r²SCAN with HSE06 band edges predicts that O-site N in Mg$_6$ZrO$_8$ (magnesium zirconium oxide) (Fm$\bar{3}$m, No. 225) (8c site (0.25, 0.25, 0.25)) (remark: The perfect crystal gains by a distortion that a defect or a carrier set off in another calculation, so it is probably unstable at 0 K, and these numbers are for the undistorted form) has a luminescence band width at 300 K for capture of an electron by the defect with charge 0 of 0.77 eV.
r²SCAN with HSE06 band edges gives the B self-interstitial in monoclinic BLaO$_3$ (remark: further charges may be stable) a luminescence band width at 300 K for capture of an electron by the defect with charge +2 of 0.93 eV.